First-principles data

We ran r2SCAN on Zr4GeSb7 (Pm) and found that its ΔE_hull is 2 meV/atom, its E_coh per atom is 4.35 eV atom⁻¹, its total DOS at the Fermi energy is 0.26 per eV per atom, its unenhanced Sommerfeld coefficient γ is 7.3 mJ/(mol K²), its density is 7.59 g cm⁻³ and its energy of formation including the spin-orbit interaction is -0.642 eV atom⁻¹.
We ran r2SCAN+U+rVV10 on NiICl4 (C2/c) and found that its ΔE_hull is 126 meV/atom, its total DOS at the Fermi energy is 0.17 per eV per atom, its unenhanced Sommerfeld coefficient γ is 2.40 mJ/(mol K²), its density is 3.44 g cm⁻³ and its energy of formation including the spin-orbit interaction is -0.525 eV atom⁻¹.
When Cu2AsS3 (Cmc21) is calculated with r2SCAN, the ΔE_hull is 72 meV/atom, the E_coh per atom is 3.49 eV atom⁻¹, the total DOS at the Fermi energy is 0.56 per eV per atom, the unenhanced Sommerfeld coefficient γ is 7.92 mJ/(mol K²) and the density is 4.19 g cm⁻³.
When MgMnVS4 (Imm2) is calculated with r2SCAN, the ΔE_hull is 52 meV/atom, the E_coh per atom is 4.26 eV atom⁻¹, the total DOS at the Fermi energy is 0.37 per eV per atom, the unenhanced Sommerfeld coefficient γ is 6.02 mJ/(mol K²) and the density is 3.20 g cm⁻³.
We ran r2SCAN on La2PtGa7 (P4mm) and found that its ΔE_hull is 0.0 meV/atom, its E_coh per atom is 4.11 eV atom⁻¹, its total DOS at the Fermi energy is 0.26 per eV per atom, its unenhanced Sommerfeld coefficient γ is 6.2 mJ/(mol K²), its density is 7.91 g cm⁻³ and its energy of formation including the spin-orbit interaction is -0.764 eV atom⁻¹.
We ran r2SCAN+U on NiMn3Am4O12 (P-1) and found that its ΔE_hull is 34 meV/atom, its total DOS at the Fermi energy is 0.02 per eV per atom, its unenhanced Sommerfeld coefficient γ is 1.2 mJ/(mol K²), its density is 9.97 g cm⁻³ and its energy of formation including the spin-orbit interaction is -2.643 eV atom⁻¹.
When Cu2GeTe2 (C2/c) is calculated with r2SCAN+rVV10, the ΔE_hull is 133 meV/atom, the E_coh per atom is 3.43 eV atom⁻¹, the total DOS at the Fermi energy is 0.014 per eV per atom, the unenhanced Sommerfeld coefficient γ is 0.15 mJ/(mol K²), the density is 6.36 g cm⁻³ and the energy of formation including the spin-orbit interaction is 0.046 eV atom⁻¹.
When SrZn3 (Pmmn) is calculated with r2SCAN, the ΔE_hull is 14 meV/atom, the E_coh per atom is 1.79 eV atom⁻¹, the total DOS at the Fermi energy is 0.40 per eV per atom, the unenhanced Sommerfeld coefficient γ is 3.76 mJ/(mol K²) and the density is 5.30 g cm⁻³.